{"formula": "triclinic C14H12N2O3", "sg": "#2", "xc": "r2SCAN+rVV10", "electron effective mass [m_e]": 4.30}